compound; symmetry; theory; result
EuGa3(BO3)4; C2; r2SCAN shifted to the HSE06 gap; "refractive index at long wavelengths 1.80; electronic permittivity 3.23; refractive index at 589 nm 1.85; birefringence at long wavelengths 0.109; birefringence at 589 nm 0.151; Abbe number 11"
Rb5TlF6; C2/m; r2SCAN shifted to the HSE06 gap + spin-orbit coupling; "refractive index at long wavelengths 1.54; electronic permittivity 2.38; refractive index at 589 nm 1.56; birefringence at long wavelengths 0.000; birefringence at 589 nm 0.000; Abbe number 43"
TlCaLaBr6; P-31c; r2SCAN+rVV10 shifted to the HSE06 gap; "refractive index at long wavelengths 1.82; electronic permittivity 3.33; refractive index at 589 nm 1.87; birefringence at long wavelengths 0.021; birefringence at 589 nm 0.022; Abbe number 28"
CaHg(SO4)2; P-3m1; r2SCAN shifted to the HSE06 gap; "refractive index at long wavelengths 1.69; electronic permittivity 2.84; refractive index at 589 nm 1.71; birefringence at long wavelengths 0.094; birefringence at 589 nm 0.105; Abbe number 41"
LaCrF6; R-3m; r2SCAN+U shifted to the HSE06 gap; "refractive index at long wavelengths 1.62; electronic permittivity 2.63; refractive index at 589 nm 1.63; birefringence at long wavelengths 0.035; birefringence at 589 nm 0.037; Abbe number 71"
Ba3Mn2TiO9; P63/mmc; r2SCAN+U shifted to the HSE06 gap; "refractive index at long wavelengths 2.31; electronic permittivity 5.34; refractive index at 589 nm 2.42; birefringence at long wavelengths 0.071; birefringence at 589 nm 0.088; Abbe number 15"
Cs3LaBi2S6; C2/m; r2SCAN+rVV10 shifted to the HSE06 gap; "refractive index at long wavelengths 2.51; electronic permittivity 6.31; refractive index at 589 nm 2.72; birefringence at long wavelengths 0.159; birefringence at 589 nm 0.222; Abbe number 9.1"
CmH2I; R-3m; r2SCAN+rVV10 shifted to the HSE06 gap; "refractive index at long wavelengths 2.39; electronic permittivity 5.69; refractive index at 589 nm 2.51; birefringence at long wavelengths 0.042; birefringence at 589 nm 0.069; onset of direct absorption at 1 per μm 3.06 eV"